First-principles data

silver trifluoride (AgF<sub>3</sub>) in Im-3, cubic, neutral Va<sub>F</sub>, F-rich environment, 32 atoms per supercell / SevenNet-l3i5 (machine-learned potential) (remark: doubtful) / E<sub>f</sub> 0.84 eV